Computed values

Crystal & Space group & Theory & Result \\
\hline
intermetallic WPtAu & P4/nmm, no. 129 & vdW-DF3-opt1 & unit cell volume 96.36 Å³; number of formula units Z 2; volume per atom 16.06 Å³ \\
intermetallic NbAu6Zn & P4/mmm, no. 123 & r2SCAN & volume of the unit cell 139.0 Å³; number of atoms in the cell 8 \\
chromium chloride CrCl3 & C2/m, no. 12 & LDA & volume of the unit cell (Z = 4) 324.2 Å³ \\
In2PSb & P-4m2, no. 115 & PBE+D3(BJ) & cell volume 119.2 Å³; number of formula units Z 1; volume per atom 29.80 Å³ \\
intermetallic W8MnAl & Cmmm, no. 65 & r2SCAN & volume of the conventional unit cell 310.2 Å³; number of atoms in the cell 20 \\
intermetallic TiPdNiGa & F-43m, no. 216 & AM05 & volume of the conventional unit cell 216.3 Å³; number of formula units Z 4 \\
intermetallic Zr2CuPdAl2 & C2/m, no. 12 & HISS & unit-cell volume (12 atoms) 201.1 Å³ \\
titanium nickel silicide Ti2NiSi2 & P4/mbm, no. 127 & PBEsol & unit cell volume 135.6 Å³; number of formula units Z 2; volume per atom 13.56 Å³ \\
ordered ZnS0.5Te0.5 & R3m, no. 160 & WC & unit cell volume (hexagonal axes, 12 atoms) 289.7 Å³ \\
L12 Pd3Au & - & EAM (force field) & unit cell volume 61.09 Å³; number of formula units Z 1 \\
PdAuIn2 & P-3m1 & r2SCAN & conventional cell volume (Z = 1) 84.97 Å³ \\
intermetallic LiMg2In2 & I4/mmm, no. 139 & r2SCAN & unit cell volume 217.0 Å³; number of atoms in the cell 10 \\
Te & Pm-3m, no. 221 & PBEsol & cell volume V 31.27 Å³; number of atoms in the cell 1 \\
Al5InGa2Sb4As4 & P1 & HSE06 & conventional cell volume 436.7 Å³; number of atoms in the cell 16 \\
Ti4Sb2AsP & P-3m1, no. 164 & r2SCAN & cell volume V 148.6 Å³; number of formula units Z 1; volume per atom 18.57 Å³ \\
Rb3NiH6 & Fm-3m & PBEsol & conventional cell volume (40 atoms) 626.5 Å³ \\